Simulation summary

B2AsSb (space group P3m1) by r2SCAN+rVV10 -> unit cell volume (Z = 1) 63.35 Å³
SrCaRu2O6 (space group Imm2) by GGA-PBE (remark: doubtful) -> volume of the conventional unit cell 243.4 Å³, number of formula units Z 2
YTiCu (space group P4/nmm) by r²SCAN -> cell volume 121.2 Å³, number of atoms in the cell 6, volume per atom 20.20 Å³
hexagonal Ni2In by GGA-PBE -> conventional cell volume 84.45 Å³, number of atoms in the cell 6
Zr4PtGa (space group P4/mcc) by r²SCAN -> unit cell volume (12 atoms) 244.9 Å³
Ba2MgTe3 (space group Pnma) by r²SCAN -> unit cell volume (Z = 4) 911.3 Å³
C8H6N2O2Te4 (space group P-1) by rVV10 -> volume of the unit cell (Z = 1) 321.2 Å³
K2PdBr2Cl2 (space group Cmmm) by r2SCAN+rVV10 -> unit-cell volume 418.3 Å³, number of atoms in the cell 14, volume per atom 29.88 Å³
Mg4Pd3In (space group P4/mmm) by GGA-PBEsol -> volume of the conventional unit cell 135.1 Å³, number of atoms in the cell 8
Sr12RhAu6 (space group R-3) by r²SCAN -> cell volume (hexagonal axes, Z = 3) 2130 Å³, volume per atom 37.36 Å³
AsSCl (space group P2_1/c) by r2SCAN+rVV10 -> unit cell volume (12 atoms) 296.9 Å³
Pb4Hg2Se5Te (space group P-3m1) by vdW-DF3-opt2 -> unit cell volume 336.5 Å³, number of formula units Z 1
C8H12N4 (space group P-1) by r2SCAN+D3(BJ) -> unit-cell volume (Z = 1) 222.8 Å³, volume per atom 9.284 Å³
MnFe2O4 (space group Cmcm) by HSE -> unit-cell volume 280.0 Å³, number of atoms in the cell 28
BaZn2Al3 (space group P6/mmm) by r²SCAN -> cell volume V 124.6 Å³, number of formula units Z 1
Hf3ON (space group R3m) by DFT-LDA -> unit cell volume (hexagonal axes, Z = 3) 198.9 Å³